First-principles data

At the r²SCAN+rVV10 level, TlHg5Cl11 in C2/m shows an E_form of -0.9 eV per atom.
According to r²SCAN, orthorhombic PuOsB₄ in Cmmm has an E_form of -0.6 eV per atom.